Simulation summary

Ti3Ir5 [Cmmm]
functional: r2SCAN
elastic constant (C44): 189 GPa
elastic constant (C55): 143 GPa
elastic constant (C66): 168 GPa

ScTaCoRu [P4mm]
functional: r2SCAN
elastic constant (C11): 322 GPa
elastic constant (C12): 113 GPa
elastic constant (C13): 94.8 GPa
elastic constant (C33): 256 GPa
elastic constant (C44): 81.5 GPa
elastic constant (C66): 85.0 GPa

NaZn(OH)3 [P42bc]
functional: r2SCAN
elastic constant (C11): 81.6 GPa
elastic constant (C12): 33.5 GPa
elastic constant (C13): 28.0 GPa
elastic constant (C33): 45.1 GPa
elastic constant (C44): 21.5 GPa
elastic constant (C66): 20.5 GPa

V2Pt9Al [P4/mmm]
functional: r2SCAN
elastic constant (C11): 362 GPa
elastic constant (C12): 200 GPa
elastic constant (C13): 197 GPa
elastic constant (C33): 361 GPa
elastic constant (C44): 122 GPa
elastic constant (C66): 130 GPa